Cr4ZnCuS8 (No. 216) (at 300 K) was studied in r2SCAN meta-GGA, where its phonon frequency below which 50% of the heat is carried for a grain size of 100 nm equals 79 cm-1 and its phonon frequency below which 90% of the heat is carried for a grain size of 100 nm equals 173 cm-1.
Rh3Nb2Ta (No. 123) was studied in DFT (PBEsol) (remark: without LO-TO splitting), where its highest Γ-point phonon frequency equals 220 cm-1.
Sn2NiCu4Ag (No. 6) was studied in DFT (PBEsol), where its volume equals 14.3 Å³/atom.
Within r2SCAN+rVV10 with HSE06 band edges, Cu-site vanadium in chalcopyrite copper aluminum telluride is found to have a zero-phonon energy for hole capture at a centre of charge 0 of 1.23 eV, a Franck-Condon shift d_FC for capture of a hole by a center of charge 0 of 0.12 eV, a vertical emission energy for radiative hole capture by the 0 state of 1.12 eV and a free-to-bound emission linewidth at 300 K (hole capture in charge state 0) of 0.18 eV.
Within AM05, neutral C in an interstitial position (C_i) in nickel digermanide (NiGe2) (No. 225) (24-atom cell) is found to have a DOS near E_F (about ±0.4 eV) of 0.405 states/eV per atom.
Within r2SCAN+rVV10, Rb5Te2Cl2 (No. 64) is found to have a ⟨V_Bader⟩(Rb) of 30.0 Å^3, a ⟨V_Bader⟩(Te) of 55.6 Å^3 and a ⟨V_Bader⟩(Cl) of 42.4 Å^3.
ZnHgLi2F8 (No. 12) was studied in r2SCAN meta-GGA, where its magnetic moment at the Hg site equals 0.21 μB and its magnetic moment at the Zn site equals 0.21 μB.
Ga/Sn site exchange in SnGa4Au3La2 (No. 115) (charge: 0) was studied in r2SCAN meta-GGA, where its swap energy ΔE_swap for two nearby atoms equals -0.04 eV.
Within r2SCAN with HSE06 band edges, interstitial Hf in Bi6HfO8(PO4)2 (C2) (in the growth that favours it most) (remark: further charges may be stable) is found to have a defect formation enthalpy with the Fermi energy at midgap of 3.17 eV.
Within r2SCAN+rVV10 shifted to the HSE06 gap, C7H8BiBr3Te (No. 14) is found to have a real part of the refractive index at 589 nm with the electric field 46° off the a axis of 2.17, a n_b(589 nm) of 2.20 and a n (λ = 589 nm, E at 35° to c) of 2.33.
Ti2Ta3B6 (Cmmm) was studied in r2SCAN meta-GGA, where its unscreened free-electron (Drude) plasma energy equals 3.79 eV, its lowest principal unscreened plasma frequency equals 3.17 eV, its energy of the lowest-lying plasmon equals 22.63 eV, its solar absorptance at zero transmittance equals 45 %, its luminous transmittance of a 10 nm thick film equals 26 % and its width of the hyperbolic region equals 0.00 eV.
Cmcm BaZnOS(011) on R3m InSe(0001) was studied in r2SCAN+rVV10 with HSE06 band edges, where its valence-band offset (film minus the substrate) equals 0.62 eV and its conduction-band offset (film minus the substrate) equals 2.87 eV.
Within r2SCAN meta-GGA, PtRh3Ca2Si4 (No. 115) is found to have a volume of 16.7 Å³/atom.
Within r2SCAN meta-GGA, InRu2Nb2 (No. 63) is found to have an elastic shear modulus of 95.4 GPa, an E of 248 GPa, a Poisson ratio (ν) of 0.30, a ρ of 10.2 g/cm³, a hydrostatic bulk modulus of 209 GPa and an A^U of 0.10.
Zn3GaO4 (I-42m) was studied in r2SCAN meta-GGA, where its ρ equals 5.62 g/cm³, its energy above the convex hull of competing phases equals 131 meV/atom, its energy of cohesion equals 3.86 eV per atom and its electronic DOS g(E_F) equals 0.10 per eV per atom.
Within r2SCAN meta-GGA, AlScZnS4 (No. 74) is found to have a mean onsite force constant of the zinc atoms of 95 N/m, a mean onsite force constant of the scandium atoms of 159 N/m, a mean onsite force constant of the aluminum atoms of 117 N/m and a mean onsite force constant of the sulfur atoms of 140 N/m.
Pt4RhNi5 (No. 123) was studied in r2SCAN meta-GGA, where its volume-normalized absorption cross section of a small nanosphere in water (400–700 nm) equals 13 μm²/μm³ and its volume-normalized absorption cross section of a small nanosphere in water (700–1350 nm) equals 3.0 μm²/μm³.
Within rVV10, HgGaBr4 (P-1) is found to have a volume of 31.3 Å³/atom.
Within r2SCAN meta-GGA, AgInGa6 (Pmm2) is found to have a bulk modulus B_0 of 61 GPa.
Within r2SCAN meta-GGA, AsNi2GaO6 (No. 146) (on the lattice of SbNi2GaO6) is found to have a G_Hill of 49.03 GPa, a Young's modulus E in the Hill approximation of 130.0 GPa, an elastic stiffness coefficient c11 of 257.9 GPa, an elastic stiffness coefficient c12 of 103.9 GPa and an elastic stiffness coefficient c13 of 45.05 GPa.
Within r2SCAN meta-GGA, IrPdLaO6 (No. 163) is found to have an elastic stiffness C11 of 235 GPa, an elastic stiffness C12 of 143 GPa, an elastic stiffness C13 of 110 GPa, an elastic stiffness C33 of 163 GPa, an elastic stiffness C44 of 53.4 GPa and an elastic stiffness C15 of 18.9 GPa.
Within r2SCAN meta-GGA, La2MgGeO6 (No. 148) (remark: without LO-TO splitting) is found to have a highest Γ-point phonon frequency of 725 cm-1.
Within r2SCAN meta-GGA, Ir2RuLa6 (No. 14) is found to have a principal component of the electric field gradient at the ruthenium site of -3.80 ×10²¹ V/m², a quadrupole asymmetry parameter for ruthenium of 0.35, a Ru NQCC (absolute value) of 42.3 MHz and a highest Ru NQR frequency of 12.4 MHz.
Within r2SCAN+rVV10, a neutral Cd vacancy in Cu2CdGeTe4 (I-42m) (Cd-rich) is found to have a formation energy before relaxation of 1.67 eV and a change in net magnetic moment of 0.0 μB.
Within r2SCAN+rVV10, single-layer WSSe (S side down)/1T-TaS2 is found to have an ideal work of separation (unrelaxed) of 0.309 J m-2, an interlayer distance of 3.244 Å and a work function Φ of the contact of 5.187 eV.
Ta3O8 (Pmma) (+1.5% uniaxial strain along [010]) was studied in DFT (PBEsol), where its theoretical VBM–CBM gap equals 0.00 eV.
Within the study of adsorption in HSE06 (starting from r2SCAN's structures), the (100) surface of Zn3MgSe4 (No. 215) is found to have an adsorption energy E_ads of CO calculated with the HSE06 hybrid functional of -0.09 eV.
Within r2SCAN+rVV10, HgMgTe2 (No. 122) (temperature: 300) is found to have a phonon thermal conductivity along the c axis at 300 K from r2SCAN Boltzmann transport calculations of 0.72 W/m·K.
Within r2SCAN meta-GGA, AlTi4C2 (No. 63) is found to have a principal component of the electric field gradient at the aluminum site of 1.30 ×10²¹ V/m², a quadrupole asymmetry parameter for aluminum of 0.28, an Al NQCC (absolute value) of 4.61 MHz, a highest Al NQR frequency of 1.36 MHz, a principal component of the electric field gradient at the carbon site of 0.40 ×10²¹ V/m² and a quadrupole asymmetry parameter for carbon of 0.34.
Within r2SCAN+rVV10, single-layer MoSi2N4/IrTe2 is found to have an ideal work of separation (unrelaxed) of 0.286 J m-2, an interlayer distance of 3.52 Å, a work function Φ of the contact of 5.11 eV and a shift of the vacuum level caused by the 2D overlayer of -0.257 eV.
CoGe2 (Cmce) (-1.5% biaxial strain in the (100) plane) was studied in r2SCAN meta-GGA, where its lowest Γ-point phonon frequency excluding acoustic modes (imaginary reported as negative) equals 119.6 cm-1.
Within r2SCAN meta-GGA, Ga2ZnRhSc4 (No. 166) is found to have a Fermi-level density of states of 0.49 per eV per atom.